- Mo2Cr (P-3m1): r2SCAN dNN(Mo–Mo) 2.66 Å, dNN(Cr–Cr) 2.67 Å
- wurtsalt ZnZrN2, N interstitial (N_{i}): r²SCAN with HSE06 band edges (remark: further charges may be stable) ZPL (e⁻ capture at q = +1) 2.17 eV, Franck–Condon relaxation energy on electron trapping by the +1 charge state 0.90 eV, mean phonon energy Eph for capture of an electron by the +1 charge state 102 meV, classical barrier for nonradiative electron capture in the +1 charge state 0.45 eV, PL peak position for radiative electron capture by the +1 charge state 1.27 eV, spectral width of the emission at room temperature (e⁻ capture, initial q = +1) 0.73 eV
- Na2MoO4 (Fd-3m): revPBE+D3 heat of formation -2.0 eV per atom [lab value: formation enthalpy = -1466 kJ/mol, or -2.171 eV/atom (298 K)]
- La6Ir3Pd (P21/m): r2SCAN average Bader charge of La 1.27 e, average Bader charge of Ir -2.02 e, average Bader charge of Pd -1.58 e
- Hf11N12 (P-1): r2SCAN cell volume per atom 12 Å3/atom
- Cs3PbGe2Br9 (P-3m1): r²SCAN+rVV10 calculated bandgap energy 1.0 eV
- Chevrel-type Mo6CdS8, Se incorporated on the S sublattice (SeS) (next to 1 Cd and 3 Mo), substitution level 1/16: HSE06 DOS within ~0.4 eV of EF 0.405 states/eV per atom
- YSc5AlN7 (R3m), -3% [1-100] uniaxial strain: MACE-MPA-0 (machine-learned potential) cell volume per atom 11 Å3/atom
- Ba6Ag2O (P21/c): r2SCAN per-atom electron population of the occupied Ba(5p) states 6.0, band center ε_5p − EF of occupied Ba states -14.52 eV, per-atom electron population of the occupied Ag(4d) states 9.9, band center ε_4d − EF of occupied Ag states -4.89 eV, per-atom electron population of the occupied O(2p) states 5.4, band center ε_2p − EF of occupied O states -3.91 eV
- Ti4AuAlC2 (P-6m2): r2SCAN average Bader charge of Ti 1.51 e, average Bader charge of Au -1.10 e, average Bader charge of Al -0.83 e, average Bader charge of C -2.06 e
- Mg2Pd2Al (Immm), +1.5% [001] uniaxial strain: HSE06 (remark: without LO-TO splitting) highest Γ-point phonon frequency 375 cm-1
- GaTiF7 (Imma): r2SCAN rigidity modulus 25 GPa, elastic modulus 60 GPa